compound & symmetry & theory & result \\
\hline
C15H8F3NO2 & Cc, no. 9 & r2SCAN+rVV10 & unit cell volume (Z = 4) 1168 Å³ \\
AuZn2 & Pnma, no. 62 & r²SCAN & unit cell volume 185.6 Å³; number of atoms in the cell 12 \\
CaCdIn(OH)S3 & R-3m & HSEsol & unit cell volume (hexagonal axes, Z = 6) 870.7 Å³ \\
BiSb5Se9 & P31m, no. 157 & PET-MAD-S 1.6+D3(BJ) (machine-learned potential) & unit cell volume 416.0 Å³; number of formula units Z 1; volume per atom 27.73 Å³ \\
Sc5InN6 & C2/m, no. 12 & SevenNet-0 (machine-learned potential) & unit cell volume (24 atoms) 280.8 Å³ \\
SrCu2Ga & R-3m & GGA-PBE & unit cell volume (hexagonal axes) 256.0 Å³; number of atoms in the cell 12 \\
SrP3 & C2/m & r2SCANh & unit cell volume (Z = 4) 360.7 Å³; volume per atom 22.54 Å³ \\
BiSb3Pb4O14 & R-3m & MACE-MPA-0+D3(BJ) (machine-learned potential) & unit cell volume (hexagonal axes) 957.7 Å³; number of atoms in the cell 66 \\